Simulation summary

CuZn2InSe4 (I-42m) was studied in DFT-r2SCAN, where its electrons per atom (filled shells, In 5p) equals 1.6, its electrons per atom (filled shells, Se 4p) equals 4.9 and its band centre from the valence band top (filled shells, Se 4p) equals -3.32 eV.
LiHfRhPb (No. 216) was studied in DFT-PBEsol, where its lowest optical phonon at the zone centre (negative if imaginary) equals 130.2 cm⁻¹.
Within r2SCAN+rVV10, the Be₆SiP₂S(102) surface (No. 115) (remark: may be polar) is found to have a surface energy of 0.94 J/m².
Within DFT-r2SCAN, HfNbMo₂ (No. 225) is found to have an absorption of a small sphere in water (400 to 700 nm) of 14 μm²/μm³ and an absorption of a small sphere in water (700 to 1350 nm) of 3.8 μm²/μm³.
Within MACE-MPA-0 (machine-learned potential), Sm2O2S (P-3m1) is found to have a lowest optical phonon at the zone centre (negative if imaginary) of 97.71 cm⁻¹.
NiGaV₃Se₈ (No. 160) was studied in DFT-r2SCAN (remark: may be too low, without LO-TO splitting), where its highest phonon frequency equals 336 cm-1.
Within r2SCAN+rVV10 shifted to the HSE06 gap, Cs3CeY2Te6 (C2/m) is found to have a theoretical onset above band gap of 1.57 eV, an onset of direct absorption at 10 per μm of 4.04 eV, a direct absorption at 589 nm of 0.00 per μm and an efficiency of an ideal solar cell 0.5 μm thick by direct absorption of 1.9 %.
IrAgZn2 (Fm-3m) was studied in DFT-r2SCAN, where its volume equals 14.3 Å³ per atom.
Within r2SCAN+rVV10, ordered HfSe₁.₅S₁.₅ (No. 6) is found to have an electrons per atom (filled shells, Hf 5d) of 2.8, an electrons per atom (filled shells, Se 4p) of 4.4, a band centre from the valence band top (filled shells, Se 4p) of -2.93 eV, an electrons per atom (filled shells, S 3p) of 4.3 and a band centre from the valence band top (filled shells, S 3p) of -3.77 eV.
Within DFT-r2SCAN, YCu₂Ge₂ (No. 129) is found to have a mean Bader basin volume (Y) of 15.7 Å³, a mean Bader basin volume (Cu) of 14.7 Å³ and a mean Bader basin volume (Ge) of 19.4 Å³.
Within r2SCAN+rVV10, W₅Si₃ (110) covered by Au (110) is found to have a work of separation of 3.18 J/m², a shortest distance across of 2.48 Å and a contact potential of 0.374 eV.
La₁₂Co₆Tl (No. 204) was studied in DFT-r2SCAN (remark: the magnetic order is undecided), where its largest atomic moment equals 0.97 μB, its magnetisation equals 0.01 T, its size of the spin polarisation at Fermi level equals 6 % and its lead of parallel spins over the best other order equals -16 meV per magnetic atom.
Sr₂YMn₂GaO₇ (No. 46) was studied in DFT-HSE06, where its theoretical band gap equals 2.18 eV.
CuPt-ordered Ga₀.₅Al₀.₅As (+1.5% biaxial strain in the (0001) plane, other dimensions held) was studied in DFT-r2SCAN, where its energy relative to the unstrained cell equals 5.668 meV/atom and its mean in-plane stress, positive in tension equals 2.644 GPa.
Within r2SCAN with HSE06 band edges, a Mg_Y center in YSi₃N₅ (No. 19) (remark: further charges may be stable) is found to have an emission width at 300 K (electron capture at charge 0) of 0.64 eV.
Within DFT-r2SCAN, NaPO₃NH₃ (No. 173) (remark: signs depend on the cell's orientation) is found to have an electrons' part of the Pockels coefficient (r51) of 0.29 pm/V, an electrons' part of the Pockels coefficient (r13) of 0.27 pm/V, an electrons' part of the Pockels coefficient (r33) of 0.49 pm/V and an electrons' part of the Pockels coefficient (r41) of 0.00 pm/V.
Within DFT-r2SCAN, CuSO₄·3H₂O (No. 9) is found to have an elastic constant (C44) of 13.6 GPa, an elastic constant (C55) of 25.1 GPa, an elastic constant (C66) of 21.4 GPa, an elastic constant (C15) of -2.4 GPa, an elastic constant (C25) of -0.1 GPa and an elastic constant (C35) of -16.3 GPa.
Within r2SCAN+rVV10, SrGa₂Te₄ (No. 66) (at 300 K) is found to have a frequency below which heat is carried (50%) of 33 cm-1 and a frequency below which heat is carried (90%) of 89 cm-1.
CuBeAuGeTe₄ (No. 82) (temperature: 600, bands: hse06, carriers: electrons, doping: 19) was studied in phonons at Γ and the response to a field (r2SCAN+rVV10), where its static permittivity, as AMSET was given it equals 16.9 and its polar phonon's effective energy equals 21 meV.
C₅H₆N₄O (No. 14) was studied in r2SCAN+rVV10, where its field gradient Vzz (O) equals 19.8 ×10²¹ V/m², its field gradient's asymmetry (O) equals 0.61, its quadrupole coupling size (O) equals 12.3 MHz and its highest NQR line (O) equals 3.46 MHz.
Sc₂Ni₂Sn (No. 127) was studied in DFT-r2SCAN, where its mean phonon frequency (Sc) equals 191 cm-1, its mean phonon frequency (Ni) equals 142 cm-1 and its mean phonon frequency (Sn) equals 116 cm-1.
Within DFT-r2SCAN, Li₂BaMg₂Ge₂ (No. 166) is found to have a states at the Fermi level of 0.054 per eV per atom.
Within r2SCAN with HSE06 band edges, Ga on Ge's site in AgGaGeS4 (I-4) (remark: further charges may be stable) is found to have a transition level above valence band (0/-1) of 0.63 eV and a transition level below conduction band (0/-1) of 2.44 eV.
Ba₃Mg₂Cu₂P₄ (No. 164) was studied in DFT-r2SCAN (remark: without LO-TO splitting), where its highest zone-center phonon equals 346 cm⁻¹.